Computed values

Within r2SCAN with HSE06 band edges, N_O in scheelite yttrium niobate (remark: further charges may be stable) is found to have an unpaired-spin count for q = +3 of 0.00, an unpaired-spin count for q = +2 of 1, an unpaired-spin count for q = +1 of 0.00 and an unpaired-spin count for q = -1 of 0.00. Within r2SCAN with HSE06 band edges, Eu on La's site in LaBiCu2O2Se2 (P4mm) is found to have an unpaired-spin count for q = 0 of 6 and an unpaired-spin count for q = -1 of 7. Within r2SCAN with HSE06 band edges, Mg on Y's site in Y2O2Te (I4/mmm) (remark: further charges may be stable) is found to have an unpaired-spin count for q = 0 of 1 and an unpaired-spin count for q = -1 of 0.00. Cu_i in Si (silicon) was studied in r2SCAN with HSE06 band edges, where its unpaired-spin count for q = +1 equals 0.00 and its unpaired-spin count for q = 0 equals 1. Within r2SCAN with HSE06 band edges, interstitial N in anatase TiO2 (I41/amd) is found to have an unpaired-spin count for q = +5 of 0.00, an unpaired-spin count for q = +3 of 0.00, an unpaired-spin count for q = +2 of 1, an unpaired-spin count for q = +1 of 0.00 and an unpaired-spin count for q = -1 of 0.00. Within r2SCAN+rVV10 with HSE06 band edges, Nb_Sn in SnS2 (tin disulfide) (R-3m, rhombohedral) (site 6c at 0 0 0.44) is found to have an unpaired-spin count for q = +1 of 0.00 and an unpaired-spin count for q = 0 of 1. Within r2SCAN with HSE06 band edges, Si on V's site in V2WO8 (Cm) (site 2a at 0.38 0 0.21) (remark: further charges may be stable) is found to have an unpaired-spin count for q = +3 of 0.00, an unpaired-spin count for q = +2 of 1, an unpaired-spin count for q = 0 of 1 and an unpaired-spin count for q = -1 of 0.00. F_Te in SbSiTe3 (R-3, rhombohedral) was studied in r2SCAN+rVV10 with HSE06 band edges, where its unpaired-spin count for q = +1 equals 0.00 and its unpaired-spin count for q = 0 equals 1. Within r2SCAN with HSE06 band edges, N_O in La2Zr2O7 (lanthanum zirconate) (Fd-3m, cubic) (site 48f at 0.42 0.12 0.12) is found to have an unpaired-spin count for q = +3 of 0.00, an unpaired-spin count for q = +2 of 1, an unpaired-spin count for q = +1 of 0.00 and an unpaired-spin count for q = -1 of 0.00. Within r2SCAN with HSE06 band edges, V_W in ZnWO4 (zinc tungstate) (P2/c, monoclinic) (remark: further charges may be stable) is found to have an unpaired-spin count for q = -1 of 1, an unpaired-spin count for q = -2 of 2, an unpaired-spin count for q = -3 of 1 and an unpaired-spin count for q = -6 of 0.00. Within r2SCAN with HSE06 band edges, Zr on La's site in La2MgTiO6 (P21/c) (remark: further charges may be stable) is found to have an unpaired-spin count for q = +1 of 0.00 and an unpaired-spin count for q = 0 of 1. Within r2SCAN+rVV10 with HSE06 band edges, F_S in SSe2 (C2, monoclinic) is found to have an unpaired-spin count for q = +1 of 0.00, an unpaired-spin count for q = 0 of 1 and an unpaired-spin count for q = -1 of 0.00. Within r2SCAN with HSE06 band edges, O_N in N3VZn2 (Cmc21, orthorhombic) (site 8b at 0.15 0.18 0.39) (remark: further charges may be stable) is found to have an unpaired-spin count for q = +1 of 0.00 and an unpaired-spin count for q = 0 of 1. V_B in BBaFO3Zn (P-6, hexagonal) was studied in r2SCAN with HSE06 band edges (remark: further charges may be stable), where its unpaired-spin count for q = +2 equals 1, its unpaired-spin count for q = +1 equals 0.00, its unpaired-spin count for q = 0 equals 1 and its unpaired-spin count for q = -3 equals 0.00. Y_i in CuSe2Y (C2/m, monoclinic) was studied in r2SCAN with HSE06 band edges (remark: further charges may be stable), where its unpaired-spin count for q = +3 equals 0.00, its unpaired-spin count for q = +2 equals 1 and its unpaired-spin count for q = +1 equals 0.00. Within r2SCAN with HSE06 band edges, Pt_i in alpha-quartz silica (P3221, trigonal) (remark: further charges may be stable) is found to have an unpaired-spin count for q = +2 of 0.00, an unpaired-spin count for q = +1 of 1, an unpaired-spin count for q = 0 of 0.00 and an unpaired-spin count for q = -2 of 0.00.